Calculated properties

Calculations on InSbS4 (#74) (temperature: 300 K) with r2SCAN yield a κ_lat of 4.9 W/m·K, a lattice thermal conductivity κl in the absence of isotopic disorder of 4.9 W/m·K, a polycrystalline lattice thermal conductivity (100 nm grain size) of 2.7 W/m·K, a lattice thermal diffusivity αL of 3.1 mm²/s, an isochoric heat capacity per unit volume of 1.57 MJ/(m³ K) and a heat-capacity-weighted anharmonic linewidth-to-frequency ratio in percent of 2.2.